Formula; Space group; Theory; Result
L10 NiCu; -; GGA-PBE; unit cell volume (2 atoms) 22.73 Å³
Zn2Sc2S5; Cc; r2SCAN+rVV10; conventional cell volume (72 atoms) 1478 Å³
ZnCd3S4; I-42m; r²SCAN; "cell volume 380.5 Å³; number of atoms in the cell 16; volume per atom 23.78 Å³"
Hf3Si2; P4/mbm; revTPSS; unit-cell volume (Z = 2) 176.0 Å³
Li4AgCl5; Immm; PW91; cell volume (20 atoms) 365.6 Å³
KCuSn3; I4mm; r²SCAN; "unit cell volume 262.5 Å³; number of atoms in the cell 10; volume per atom 26.25 Å³"
Mg2PdO4; Cmmm; r²SCAN; unit cell volume (Z = 2) 151.6 Å³
CsNa3I4; Pm-3m; PET-OMAD-S (machine-learned potential); "unit-cell volume 329.9 Å³; number of atoms in the cell 8"
In4GaAsSb4; Imm2; DFT-LDA; "cell volume V 625.4 Å³; number of formula units Z 2"
PbHfO3; R3c; PET-OMAD-S+D3(BJ) (machine-learned potential); "volume of the unit cell (hexagonal axes) 407.6 Å³; number of atoms in the cell 30"
NaLiTaNbO6; R3; MACE-MPA-0 (machine-learned potential); "unit cell volume (hexagonal axes) 376.2 Å³; number of formula units Z 3"
Ca24Mg7CdO32; Fmmm; r2SCAN0; "unit cell volume 3241 Å³; number of atoms in the cell 256"
FrEuBi; P4/nmm; r2SCAN+rVV10; "volume of the unit cell 289.0 Å³; number of atoms in the cell 6; volume per atom 48.16 Å³"
Mo4WRu3; I4/mmm; r²SCAN; "cell volume V (16 atoms) 240.7 Å³; volume per atom 15.05 Å³"
TaV2C; Cmcm; r²SCAN; "conventional cell volume (Z = 4) 201.8 Å³; volume per atom 12.61 Å³"
Cu3AuSb8; C2/m; GGA-PBEsol; "volume of the unit cell (24 atoms) 559.0 Å³; volume per atom 23.29 Å³"